Computed values

1. SrCr3Ga5 (Amm2): DFT-r2SCAN net moment 0.00 μB per formula unit
2. tetragonal CoAg3Cu2 (P4mm, no. 99): SCAN (remark: another spin order may be lower) net moment per formula unit 1.80 μB
3. cubic TiCr4Al (F-43m, no. 216): DFT-r2SCAN net moment per formula unit 0.00 μB
4. monoclinic disilicon tritelluride (Si2Te3) (Cm, no. 8): DFT-HSE06 magnetic moment per formula unit 0.00 μB
5. rhombohedral Ce4Fe3B6 (R-3m, no. 166): DFT-r2SCAN total magnetic moment 0.00 μB per formula unit
6. YCrO4 (I41/amd): BEEF-vdW total spin moment 1.00 μB/formula unit
7. Lu3Sb3V2O14 (C2): PBE+U net magnetic moment 0.02 μB per formula unit
8. CaZnOS (P63mc): DFT-r2SCAN total magnetic moment 0.00 μB per formula unit
9. Rb2Bi(IO3)5 (Aem2): r2SCANh magnetic moment 0.00 μB/formula unit
10. triclinic BiGa24Al7N32 (P1, no. 1): r2SCANh total magnetic moment 0.00 μB/formula unit
11. Sc2Ti2N3 (I4/mmm): DFT-r2SCAN net magnetic moment 0.00 μB/formula unit
12. rhombohedral LiLuS2 (R-3m, no. 166): DFT-r2SCAN net magnetic moment 0.00 μB/formula unit
13. GeSi2O6 (C2): DFT-r2SCAN total magnetic moment per formula unit 0.00 μB
14. CoSbS (Pca21): r2SCAN+rVV10 magnetic moment 0.00 μB/formula unit
15. tetragonal TiV10RuSi4 (I-42m, no. 121): DFT-r2SCAN (remark: the magnetic order is undecided) net magnetic moment per formula unit 0.91 μB
16. cubic MgCoH3 (Pm-3m, no. 221): DFT-r2SCAN magnetic moment 0.00 μB per formula unit